crystal	symmetry	method	partial DOS of Pt 5d states at EF per eV and Pt atom	partial DOS of In 5s states at EF per eV and In atom	partial DOS of In 5p states at EF per eV and In atom
In1 Li4 Mg1 Pt2	P-4m2	r2SCAN	0.19	0.083	0.75